Crystal; Space group; System; Method; Result
γ-Y₂Si₂O₇; -; 1s core orbital of oxygen; HSE06 hybrid DFT; binding energy from the valence band top 527.05 eV
strontium fluorapatite (Sr₅(PO₄)₃F); -; 2p3/2 core orbital of phosphorus; HSE06 hybrid DFT; binding energy from the valence band top 129.67 eV
ζ-Nb₂O₅; -; 1s core orbital of oxygen; HSE06 hybrid DFT; binding energy from the valence band top 526.42 eV
Ag₂In₂TeS₃; C2, #5; 2p3/2 core orbital of sulfur; HSE06 hybrid DFT; binding energy from the valence band top 160.77 eV
K2NiF4-type Sr₂SnO₄; I4/mmm, #139; 3d5/2 core orbital of tin; HSE06 hybrid DFT; binding energy from the valence band top 480.74 eV
perovskite CaSnO₃; -; 2p3/2 core orbital of calcium; HSE06 hybrid DFT; binding energy from the valence band top 342.40 eV
MgZn₃O₄; Pmn2₁, #31; 2p3/2 core orbital of zinc; HSE06 hybrid DFT; binding energy from the valence band top 1016.30 eV
Ga₃AlO₆; P1̄, #2; 2p core orbital of gallium, reference: gallium, in space group 64; r2SCAN meta-GGA; "binding energy from the valence band top 1115.54 eV; binding energy shift -0.86 eV; initial state part of the shift -3.13 eV; screening part of the shift 2.27 eV"